PBEsol gives CoB (Pnma, no. 62) a unit-cell volume (Z = 4) of 60.55 Å³.

r2SCAN predicts that NiPd₃Pt₄Bi₈ (P3̄m1, no. 164) has a unit-cell volume (Z = 1) of 359.9 Å³.

MS0 predicts that SrAl₂O₄ (C2, no. 5) has a unit-cell volume (Z = 4) of 390.0 Å³.

SevenNet-l3i5 (machine-learned potential) gives HfTaNi2 (P4/mmm) a unit-cell volume (Z = 1) of 61.49 Å³ and a volume per atom of 15.37 Å³.

PBEsol gives UFe₄Si₄ (I4/m, no. 87) (remark: not the ground state) a unit-cell volume of 236.8 Å³ and a number of atoms in the cell of 18.

r2SCAN gives AlO (Imm2, no. 44) a unit-cell volume (Z = 4) of 116.4 Å³ and a volume per atom of 14.55 Å³.

LDA predicts that CsKS (R3̄m, no. 166) has a unit-cell volume (hexagonal axes) of 640.1 Å³, a number of atoms in the cell of 18 and a volume per atom of 35.56 Å³.

PET-MAD-S 1.6+D3(BJ) (machine-learned potential) predicts that Sc₂H₂IBr₃ (P3m1, no. 156) has a unit-cell volume of 161.2 Å³ and a number of formula units Z of 1.

HSE06 gives Hf2InN (P63/mmc) a unit-cell volume of 134.1 Å³ and a number of atoms in the cell of 8.

EAM (force field) gives Au₄Ag (R3̄m, no. 166) a unit-cell volume (hexagonal axes) of 253.7 Å³ and a number of atoms in the cell of 15.

PBE predicts that ZrTiO₄ (P2/c, no. 13) has a unit-cell volume of 157.5 Å³ and a number of atoms in the cell of 12.

r2SCAN+rVV10 predicts that BeZn₃Al₄Sb₄Te₄ (Pm, no. 6) has a unit-cell volume of 446.6 Å³, a number of formula units Z of 1 and a volume per atom of 27.91 Å³.

HSE06 predicts that In₃AlNP₃ (Cm, no. 8) has a unit-cell volume of 338.1 Å³ and a number of formula units Z of 2.

r2SCAN+rVV10 predicts that C2Te2F6 (P21/c) has a unit-cell volume (40 atoms) of 718.8 Å³.

PBEsol predicts that Sc₂InGaN₄ (P2/m, no. 10) has a unit-cell volume of 89.07 Å³ and a number of formula units Z of 1.

r2SCAN gives IBr (Cmcm) a unit-cell volume of 320.9 Å³ and a number of formula units Z of 4.

LDA predicts that HfTiSe₄ (P2/m, no. 10) has a unit-cell volume (6 atoms) of 128.6 Å³.

r2SCAN-L predicts that NbW₃CN₃ (Pmm2, no. 25) has a unit-cell volume (Z = 1) of 84.15 Å³.

r2SCANh gives Ba₂BiNbO₆ (R3̄, no. 148) a unit-cell volume (hexagonal axes) of 469.8 Å³ and a number of atoms in the cell of 30.

PET-OMAD-S (machine-learned potential) gives Pt2CuZn (Cmmm) a unit-cell volume (Z = 2) of 108.5 Å³ and a volume per atom of 13.56 Å³.

HSE06 gives Sr₆Mg₃Zn₂Cu (Cmmm, no. 65) a unit-cell volume (24 atoms) of 800.0 Å³ and a volume per atom of 33.33 Å³.

r2SCAN predicts that Mn₂AgSnS₄ (I4̄, no. 82) has a unit-cell volume (Z = 2) of 375.3 Å³.

r2SCAN gives LaPrNi8Ru2 (C222) a unit-cell volume (Z = 2) of 354.7 Å³.

r2SCAN predicts that Al₂WO₆ (Pbcn, no. 60) has a unit-cell volume of 341.6 Å³, a number of formula units Z of 4 and a volume per atom of 9.490 Å³.